DFT results

* CsNpPo2 (P6_3/mmc): r2SCAN+rVV10 shortest Np–Po bond length 3.26 Å, shortest Cs–Po bond length 3.85 Å
* BaMgHgF6 (Imma): DFT-r2SCAN shortest Mg–F bond length 1.96 Å, shortest Hg–F bond length 2.27 Å, shortest Ba–F bond length 2.68 Å
* Lu4Os7Ge6 (Im-3m): DFT-r2SCAN shortest Os–Ge bond length 2.55 Å, shortest Lu–Os bond length 2.92 Å
* Sc4AuCSb (Cmcm): DFT-r2SCAN shortest Sc–C bond length 2.23 Å, shortest Sc–Au bond length 2.78 Å, shortest Sc–Sb bond length 2.89 Å
* RbAg2TeBr8 (P-1): r2SCAN+rVV10 shortest Ag–Br bond length 2.62 Å, shortest Te–Br bond length 2.70 Å, shortest Rb–Br bond length 3.38 Å
* Pu2HfH6 (Immm): DFT-r2SCAN shortest Hf–H bond length 2.05 Å, shortest Pu–H bond length 2.29 Å
* Mg5Te4S (P3m1): r2SCAN+rVV10 shortest Mg–S bond length 2.42 Å, shortest Mg–Te bond length 2.75 Å
* C10H7ClN4O7 (P-1): r2SCAN+rVV10 C–C nearest-neighbor distance 1.38 Å, shortest C–Cl bond length 1.70 Å
* Sr5MgAg2 (I4/mcm): DFT-r2SCAN Ag–Ag nearest-neighbor distance 2.97 Å, shortest Sr–Ag bond length 3.38 Å, shortest Sr–Mg bond length 3.71 Å
* Y2In3UTe6 (C2/m): r2SCAN+rVV10 shortest Y–Te bond length 3.09 Å, shortest U–Te bond length 3.15 Å, shortest In–Te bond length 3.35 Å
* CrFe2Ni6 (Fmmm): DFT-r2SCAN Ni–Ni nearest-neighbor distance 2.45 Å, shortest Fe–Ni bond length 2.49 Å, shortest Cr–Fe bond length 2.50 Å
* Np2BrF6 (C2/m): DFT-r2SCAN shortest Np–F bond length 2.25 Å, shortest Np–Br bond length 2.85 Å
* ScHfFe2Al4 (Pm): DFT-r2SCAN shortest Fe–Al bond length 2.46 Å, shortest Hf–Fe bond length 2.69 Å, shortest Sc–Fe bond length 2.69 Å
* Mo2AlC MAX phase (P63/mmc): DFT-r2SCAN shortest Mo–C bond length 2.11 Å, shortest Mo–Al bond length 2.77 Å
* orthorhombic La3Ni2O7 (Cmcm): DFT-r2SCAN shortest Ni–O bond length 1.92 Å, shortest La–O bond length 2.39 Å
* Cr5MnSi2 (P-4m2): DFT-r2SCAN Cr–Cr nearest-neighbor distance 2.25 Å, shortest Cr–Mn bond length 2.27 Å, shortest Mn–Si bond length 2.52 Å
* Co2Ni4Rh3 (P-1): DFT-r2SCAN Ni–Ni nearest-neighbor distance 2.50 Å, Co–Co nearest-neighbor distance 2.52 Å, shortest Co–Ni bond length 2.52 Å, shortest Ni–Rh bond length 2.52 Å
* CaAu8Zn2 (C2/m): DFT-r2SCAN shortest Au–Zn bond length 2.66 Å, shortest Ca–Au bond length 2.94 Å
* Bi2ScO4I (P4/mmm): DFT-r2SCAN shortest Bi–O bond length 2.22 Å, shortest Sc–O bond length 2.29 Å, shortest Bi–I bond length 3.62 Å
* TaB3 (C2/m): DFT-r2SCAN B–B nearest-neighbor distance 1.75 Å, shortest Ta–B bond length 2.42 Å
* Sc4InGeC2 (P-6m2): DFT-r2SCAN shortest Sc–C bond length 2.28 Å, shortest Sc–Ge bond length 2.96 Å, shortest Sc–In bond length 3.25 Å
* Rh4Sn3Bi (Pm): DFT-r2SCAN shortest Rh–Sn bond length 2.64 Å, shortest Rh–Bi bond length 2.69 Å
* (O2)SnF5 (C2): r2SCAN+rVV10 O–O nearest-neighbor distance 1.14 Å, shortest Sn–F bond length 1.92 Å
* C22H28Br2N4O2PdS2 (P-1): r2SCAN+rVV10 shortest Pd–S bond length 2.32 Å, shortest H–Br bond length 2.34 Å